## tetragonal NdHO (P4/nmm)
HSE06 hybrid DFT results
optical dielectric constant: 4.32
n: 2.08
n$_{max}$ − n$_{min}$: 0.031
sub-bandgap reflectance: 0.123
electronic polarizability α$_{e}$: 5.45 Å³ per formula unit

## tetragonal Rh$_{4}$Pt (I4/m)
r2SCAN meta-GGA results
a: 6.053 Å
lattice parameter c: 3.828 Å

## orthorhombic Ba$_{3}$Ca(CN$_{2}$)N$_{2}$ (Pnma)
r2SCAN meta-GGA results
ΔE(VB1–VB2): 0.00 eV

## Zr8N7 (C2/m), (100) surface, ending in half a plane of N over 4 Zr
r2SCAN meta-GGA results
azimuthally averaged tensile surface stress: 0.0 N/m

## monoclinic ZrO$_{2}$ (P2$_{1}$/c), titanium–fluorine defect pair ($\mathrm{Ti_{Zr}}$–$\mathrm{F_{i}}$)
PBE0 results
remark: Ti_Zr–F_i can rearrange into a lower defect; F_i can rearrange into a lower defect
binding energy E$_{b}$ (energy released on pairing) for ($\mathrm{Ti_{Zr}}$–$\mathrm{F_{i}}$)′ from $\mathrm{Ti_{Zr}}^{×}$ + $\mathrm{F_{i}}$′: 0.19 eV
binding energy E$_{b}$ (energy released on pairing) for ($\mathrm{Ti_{Zr}}$–$\mathrm{F_{i}}$)′′ from $\mathrm{Ti_{Zr}}$′ + $\mathrm{F_{i}}$′: 0.02 eV

## Mg2Ni3O8 (C2/m)
r2SCAN+U results
average on-site IFC (Mg): 141 N/m
average on-site IFC (Ni): 607 N/m
average on-site IFC (O): 261 N/m

## V5Mo4Mn (P4/mmm)
r2SCAN meta-GGA results
net magnetic moment μ: 0.0 μB per atom

## hexagonal CeCuAl(10-10) slab (P-62m), 5.9 Å thin film
DFT (PBEsol) results
work function: 2.7 eV